First-principles data

At the r2SCANh level, AlV2O4 [I41md] shows a net magnetic moment of 0.00 μB per formula unit.
At the HSE06 level, pre-perovskite lead titanate shows a net magnetic moment of 0.00 μB per formula unit.
According to r2SCAN, Na2MoO4 [Cmcm] has a net magnetic moment of 0.00 μB per formula unit.
At the HSE06 level, Tl2GeS3 [P-1] shows a net magnetic moment of 0.00 μB per formula unit.
According to PBE+U, KCuNiO2 [Cmcm] (remark: another spin order may be lower) has a net magnetic moment of 2.0 μB per formula unit.
At the r2SCAN level, TaRe [Pm-3m] shows a net magnetic moment of 0.00 μB per formula unit.
According to r2SCAN, YNiSi3 [Cmmm] has a net magnetic moment of 0.00 μB per formula unit.
According to r2SCAN, BaAg4Sb2 [R-3m] has a net magnetic moment of 0.00 μB per formula unit.
According to HSE06+D3, YbAgGe [P-62m] has a net magnetic moment of 0.00 μB per formula unit.
At the r2SCAN level, Mn6PbO8 [Fm-3m] (remark: another spin order may be lower) shows a net magnetic moment of 25.98 μB per formula unit.
According to r2SCAN+rVV10, LaGaSiO [R3m] has a net magnetic moment of 0.00 μB per formula unit.
At the r2SCAN level, Cu3Ni2Al3S8 [P1] (remark: the magnetic order is undecided) shows a net magnetic moment of 0.00 μB per formula unit.
At the PBEsol level, Ti5N4H [I4/m] shows a net magnetic moment of 0.00 μB per formula unit.
At the PBEsol+SOC level, Fe9AlZn2 [P-3m1] (remark: another spin order may be lower) shows a net magnetic moment of 21.55 μB per formula unit.
According to r2SCAN, Y2Sc4Rh3B6 [P6/mmm] has a net magnetic moment of 0.00 μB per formula unit.
At the r2SCAN level, YbMn2Si2 [I4/mmm] shows a net magnetic moment of 0.00 μB per formula unit.
At the r2SCAN level, Ba2SF2 [P-3m1] shows a net magnetic moment of 0.00 μB per formula unit.
According to r2SCAN+rVV10, Ag3CdNiSe4 [P-43m] (remark: another spin order may be lower) has a net magnetic moment of 1.28 μB per formula unit.
At the r2SCAN level, anti-K2NiF4-type Ba4As2O shows a net magnetic moment of 0.00 μB per formula unit.
According to r2SCAN, HfNb2B4 [Immm] has a net magnetic moment of 0.00 μB per formula unit.
At the r2SCAN level, Ca2Ce3PuN6 [C2/m] shows a net magnetic moment of 6.0 μB per formula unit.
According to r2SCAN, VFeCoGa [F-43m] (remark: doubtful; other calculations of this phase find no net moment) has a net magnetic moment of 1.07 μB per formula unit.
At the PBEsol level, Sc2HfN3 [Immm] shows a net magnetic moment of 0.00 μB per formula unit.
According to r2SCAN, Rb3PtVO4 [Cmcm] has a net magnetic moment of 0.00 μB per formula unit.